DFT results

| crystal | symmetry | functional | result |
|---|---|---|---|
| Ag2CO3 | P21/m | r²SCAN+rVV10 | maximum zone-center phonon frequency without the nonanalytic correction 1521 cm⁻¹; Raman efficiency of the most intense line between 120 and 400 cm⁻¹ 184.4 10⁻⁹ per cm and steradian; peak area of the strongest Raman mode in the 120–400 cm⁻¹ region normalized to the area of the entire spectrum 16 %; total Raman scattering efficiency in the 120–400 cm⁻¹ range (excluding LO modes) 678.0 10⁻⁹ per cm and steradian |
| Mg4Nb2O9 | P-3c1 | r2SCAN meta-GGA | maximum zone-center phonon frequency without the nonanalytic correction 807 cm⁻¹; position of the strongest Raman peak between 120 and 400 cm⁻¹ 146 cm⁻¹; Raman efficiency of the most intense line between 120 and 400 cm⁻¹ 63.3 10⁻⁹ per cm and steradian; peak area of the strongest Raman mode in the 120–400 cm⁻¹ region normalized to the area of the entire spectrum 13 %; total Raman scattering efficiency in the 120–400 cm⁻¹ range (excluding LO modes) 200.9 10⁻⁹ per cm and steradian |
| YRh2 | Fd-3m | r2SCAN meta-GGA | maximum zone-center phonon frequency without the nonanalytic correction 261 cm⁻¹; min. optical phonon freq. 72 cm⁻¹; frequency ω for in-phase motion of yttrium and its periodic copies 141.9 cm⁻¹ |